Simulation summary

Formula  Symmetry  System  Functional  Remark  Tr(κph)/3 at T = 300 K from the phonon Boltzmann equation at the r2SCAN+U level, with one atomic species assigned a different mass [W/m-K]  Lattice thermal conductivity along the most conductive direction at 300 K from the Boltzmann transport equation (r2SCAN+U, atomic mass of one element changed) [W/m-K]  Smallest principal value of the lattice thermal conductivity tensor at 300 K from the Boltzmann transport equation with r²SCAN+U and a modified mass for one element [W/m-K]  Ratio of highest to lowest directional lattice thermal conductivity at 300 K from the Boltzmann transport equation with r2SCAN+U and a modified atomic mass for one element  Average isotopically pure lattice thermal conductivity at 300 K (BTE, r2SCAN+U, atomic mass of one element modified) [W/m-K]  κL along a at 300 K (r2SCAN+U BTE, one element's mass changed) [W/m-K]
ordered Mg0.125Zn0.875NiO2  No. 166  temperature: 300, mass of: Mg, mass: 40.1  Boltzmann equation in r2SCAN+U, with Mg's mass set to 40.1  without scattering by spins  10.93  11.40  10.69  1.07  11.09  10.69